Computed values

[r2SCAN] Li2S2SiTe2Zn (C2, no. 5) (remark: doubtful): conduction-band effective mass = 0.33 m0
[r²SCAN+rVV10] AgCrP2S6 (P2/c): conduction-band effective mass = 5.30 m0
[r2SCAN] ordered Rb0.8Na0.2H (R-3m, no. 166): conduction-band effective mass = 0.51 m0
[r²SCAN+rVV10] BaBr2HgO2Pb (Cm, no. 8): conduction-band effective mass = 0.84 m0
[r2SCAN] CdNa2O4Ti (I-4, no. 82): conduction-band effective mass = 0.65 m0
[LDA] CH3Cl3Sn (Pnma, no. 62): conduction-band effective mass = 0.70 m0
[r²SCAN+D3(BJ)-ATM] Br4Na2Sr (C2/m, no. 12): conduction-band effective mass = 0.35 m0
[r2SCAN] ordered Ba1.5Ca0.5PbO4 (P-3m1, no. 164): conduction-band effective mass = 0.46 m0